{"compound": "ordered In0.75Ga0.25As0.25Sb0.75", "space_group": "Pm", "method": "r²SCAN+D3(BJ)-ATM", "V/N [Å³/atom]": 32}
{"compound": "B3F3Li2O4", "space_group": "P2_12_12_1", "method": "r²SCAN", "11 component of the elastic stiffness tensor in Voigt notation [GPa]": 32.1, "12 component of the elastic stiffness tensor in Voigt notation [GPa]": 13.9, "13 component of the elastic stiffness tensor in Voigt notation [GPa]": 10.5, "22 component of the elastic stiffness tensor in Voigt notation [GPa]": 138, "23 component of the elastic stiffness tensor in Voigt notation [GPa]": 49.2, "33 component of the elastic stiffness tensor in Voigt notation [GPa]": 65.2}